{"formula": "orthorhombic Ca2Ag2In", "sg": "Immm, #71", "xc": "r2SCAN", "ΔE_f [eV atom⁻¹]": -0.42}
{"formula": "CuAg2C3N3SeS2", "sg": "Cm", "xc": "r2SCAN+D4", "remark": "doubtful: it includes the strain energy of another functional's geometry", "ΔE_f [eV atom⁻¹]": 0.21}
{"formula": "orthorhombic Cs2Pt3Se4", "sg": "Fmmm, #69", "xc": "MS2", "remark": "doubtful: it includes the strain energy of another functional's geometry", "ΔE_f [eV atom⁻¹]": -0.70}
{"formula": "rhombohedral Al6BSb7", "sg": "R3m, #160", "xc": "TPSS", "remark": "doubtful: it includes the strain energy of another functional's geometry", "ΔE_f [eV atom⁻¹]": 0.03}
{"formula": "rhombohedral YNiAl4Ge2", "sg": "R-3m, #166", "xc": "r2SCAN", "ΔE_f [eV atom⁻¹]": -0.56}
{"formula": "monoclinic Pb16Ti7SnO32", "sg": "Cm, #8", "xc": "r2SCANh", "ΔE_f [eV atom⁻¹]": -1.97}
{"formula": "tetragonal Pb2ZrO4", "sg": "P42/mbc, #135", "case": "spin polarization neglected", "xc": "r2SCAN+rVV10", "ΔE_f [eV atom⁻¹]": -2.32}
{"formula": "Ge2Bi2Se5", "sg": "Cm", "xc": "PBEsol", "ΔE_f [eV atom⁻¹]": -0.27}